Compound; Space group; Case; Theory; Result
triclinic FePdF5; No. 2; transition: Curie; r²SCAN+U linear response; "Curie temperature T_C in the mean-field approximation (linear-response method) 474 K; Curie-Weiss temperature from linear response -312 K; energy width of the spin-wave dispersion from a linear-response (LR) calculation 139 meV"
RbMnF4; C2/c; transition: Curie; PBE+U linear response, mean field; Curie temperature T_C in the mean-field approximation (linear-response method) 99 K
hexagonal Ba2CrRuO6; No. 186; transition: Curie; PBE linear response, mean field; Curie temperature T_C in the mean-field approximation (linear-response method) 1087 K
Fe3CrO6; R-3; transition: Curie; r²SCAN linear response, mean field; Curie temperature T_C in the mean-field approximation (linear-response method) 1108 K